Simulation summary

Formula; Space group; Case; Functional; Remark; Result
rubidium hexafluorotantalate(V) (RbTaF6); Fm-3m; uniaxial strain ε = +1% along [001]; DFT (PBEsol); -; volume per atom 26.3 Å³/atom
trilithium niobate (Li3NbO4); P2/c; electron carriers; HSE06 with spin–orbit coupling; -; "Seebeck coefficient at 600 K and a carrier concentration of 1e+18 cm⁻³ -737 μV/K; Seebeck coefficient at 600 K and a carrier concentration of 1e+19 cm⁻³ -539 μV/K; Seebeck coefficient at 600 K and a carrier concentration of 1e+20 cm⁻³ -345 μV/K; Seebeck coefficient at 600 K and a carrier concentration of 1e+21 cm⁻³ -170 μV/K"
Z-phase TaCrN; -; (001)-plane biaxial strain: +0.75%; DFT (PBEsol); without LO-TO splitting; highest Γ-point phonon frequency 592 cm^-1
SrScPt2In; I-4m2; -; DFT (r2SCAN); -; "absorptive part of the interband relative permittivity at 0.5 eV 41; absorptive part of the interband relative permittivity at 0.75 eV 23; absorptive part of the interband relative permittivity at 1 eV 21; absorptive part of the interband relative permittivity at 1.25 eV 21; absorptive part of the interband relative permittivity at 1.5 eV 14; absorptive part of the interband relative permittivity at 2 eV 14"
Ge0.53125Si0.46875/Ge interface grown on Si0.25Ge0.75(001); -; -; HSE06 with spin–orbit coupling; -; "Ec(Ge) - Ec(Si0.46875Ge0.53125) 0.261 eV; Ev(Si0.46875Ge0.53125) - Ev(Ge) -0.394 eV; calculated Eg(Si0.46875Ge0.53125) 0.836 eV; calculated Eg(Ge) 0.704 eV"
Ag2Au4In3; C2/m; -; DFT (r2SCAN); -; "average net Bader charge per Ag atom 0.07 e; average net Bader charge per Au atom -0.60 e; average net Bader charge per In atom 0.75 e"
CsRb4K3I8; R-3m; -; r²SCAN+rVV10; -; "E_above_hull 13 meV/atom; E_coh 2.86 eV per atom; D_calc 3.50 g/cc; spin-orbit-corrected formation energy per atom -1.688 eV per atom"
Pt5Sn; P-62m; -; DFT (PBEsol); -; lowest q = 0 optical phonon frequency ν_opt (minus sign if imaginary) 48.62 cm^-1
SrPdAl; Pbcm; -; DFT (r2SCAN); -; "second-order elastic constant C11 74.2 GPa; second-order elastic constant C12 47.9 GPa; second-order elastic constant C13 23.6 GPa; second-order elastic constant C22 96.5 GPa; second-order elastic constant C23 59.8 GPa; second-order elastic constant C33 93.7 GPa"
Na6CoSe4; P63mc; -; DFT (r2SCAN); -; "Co–Se nearest-neighbor distance 2.44 Å; Na–Se nearest-neighbor distance 2.85 Å"
TiV2Ir9; P4/mmm; -; DFT (r2SCAN); -; "absorptive part of the interband relative permittivity at 3 eV 34; absorptive part of the interband relative permittivity at 5 eV 9.6"
Mg14ZnBi; P-6m2; -; DFT (r2SCAN); -; "real part of the dielectric function at 633 nm -32; imaginary dielectric function ε2(633 nm) 17"
Co5Al; Amm2; spins ferromagnetic; BEEF-vdW; -; "density of states within about 0.2 eV of the Fermi energy 1.012 states/eV per atom; spin polarisation near the Fermi level -60.61 %; maximum local spin moment 1.568 μB"
manganese metagermanate (MnGeO3); C2/c; 300 K; r²SCAN+U; -; "frequency at which the normalised accumulated lattice thermal conductivity for 100 nm crystallites reaches 50% 80 cm^-1; frequency at which the normalised accumulated lattice thermal conductivity for 100 nm crystallites reaches 90% 228 cm^-1"
MnGa2TeS3; P1; -; r²SCAN and HSE06; signs depend on the cell's orientation; "piezoelectric strain tensor component d31 -0.5 pC/N; piezoelectric strain tensor component d32 3.1 pC/N; piezoelectric strain tensor component d33 -2.7 pC/N; piezoelectric strain tensor component d34 0.4 pC/N; piezoelectric strain tensor component d35 -3.6 pC/N; piezoelectric strain tensor component d36 5.4 pC/N"
AlB2-type YSi2 (11-20) grown on orthorhombic GeSe (100); -; -; r²SCAN+rVV10; -; "shortest nearest-neighbor distance across the interface 2.74 Å; dipole potential step across the interface -0.37 eV"
Sc3CuZn2CdSi2; Amm2; -; DFT (r2SCAN); -; "lattice parameter a 4.076 Å; b 11.30 Å; c-axis lattice parameter 6.652 Å; D_calc 5.396 g/cc; mean distance to the closest neighbouring atom 2.604 Å"
Mg5Pt3; I4/mcm; -; DFT (r2SCAN); -; density of states at the Fermi level 0.33 per eV per atom
AlAsS4; P-42c; -; r²SCAN+rVV10; -; "m* of holes parallel to the (001) plane 1.6 m₀; hole eff. mass (c direction) 1.3 m₀"
C11H7O3Re; P-1; -; r²SCAN+rVV10; -; "electron effective mass at 4° from the a axis 5.8 m₀; effective electron mass at 5° to the b* axis 7.5 m₀; conduction-band effective mass at 4° from the normal to the (001) plane 36 m₀"
TiV2Te6; P-1; -; r²SCAN+rVV10; -; "average net Bader charge per Ti atom 1.47 e; average net Bader charge per V atom 1.14 e; average net Bader charge per Te atom -0.63 e"
Sc4CPb2; I4/mmm; -; DFT (PBEsol); -; "Voigt–Reuss–Hill shear modulus 45.17 GPa; E_Hill 114.1 GPa; single-crystal elastic constant C11 182.8 GPa; single-crystal elastic constant C12 33.68 GPa; single-crystal elastic constant C13 29.39 GPa; single-crystal elastic constant C33 171.4 GPa"
CrNi12Zn3; P4/mmm; -; r²SCAN with spin–orbit coupling; -; spin-only magnetisation 0.16 T
Ho2Ru3Ge5; Ibam; -; DFT (r2SCAN); -; "absorptive part of the interband relative permittivity at 0.5 eV 26; absorptive part of the interband relative permittivity at 0.75 eV 32; absorptive part of the interband relative permittivity at 1 eV 26; absorptive part of the interband relative permittivity at 1.25 eV 18; absorptive part of the interband relative permittivity at 1.5 eV 19; absorptive part of the interband relative permittivity at 2 eV 15"
Ba4ZrSe6; R-3c; -; r²SCAN+rVV10; -; "barium 5p occupation number per atom 6.0; VBM-referenced center of mass of the occupied Ba 5p partial DOS -12.37 eV; zirconium 4d occupation number per atom 2.7; selenium 4p occupation number per atom 5.2; VBM-referenced center of mass of the occupied Se 4p partial DOS -1.58 eV"
CuInTeS (010) surface; Cc; -; DFT (r2SCAN); -; surface energy 0.39 J/m2
LiSbO2 (010) surface; P21/c; -; r²SCAN+rVV10; -; surface IP 5.71 eV
AgZnInSe3; Cm; positive charge carriers (holes); HSE06 with spin–orbit coupling; -; "Seebeck coefficient at 300 K and a carrier concentration of 1e+18 cm⁻³ 555 μV/K; Seebeck coefficient at 300 K and a carrier concentration of 1e+19 cm⁻³ 357 μV/K; Seebeck coefficient at 300 K and a carrier concentration of 1e+20 cm⁻³ 165 μV/K; Seebeck coefficient at 300 K and a carrier concentration of 1e+21 cm⁻³ 28 μV/K"
a-Hf0.77Si0.09Zr0.09Ta0.05O2.02; -; -; r²SCAN+rVV10; "a learned potential made the glass; this method failed its lab check; its conductivities tend to be low"; "thermal conductivity (Allen-Feldman, 100 K) 0.409 W/mK; thermal conductivity (Allen-Feldman, 150 K) 0.567 W/mK; thermal conductivity (Allen-Feldman, 200 K) 0.688 W/mK; thermal conductivity (Allen-Feldman, 250 K) 0.777 W/mK; thermal conductivity (Allen-Feldman, 400 K) 0.923 W/mK; thermal conductivity (Allen-Feldman, 500 K) 0.969 W/mK"
YAsO2S; P3m1; -; MACE-MPA-0+D3(BJ) (machine-learned potential); -; lowest q = 0 optical phonon frequency ν_opt (minus sign if imaginary) -97.94 cm^-1
PdSb2(PO4)2(P2O7)2; R-3; -; hybrid DFT (HSE06); -; "calculated minimum direct band gap 1.15 eV; calculated band gap in the presence of spin-orbit coupling 1.04 eV"
NaSbTeSe; R3m; -; hybrid DFT (HSE06); -; calculated energy band gap 1.30 eV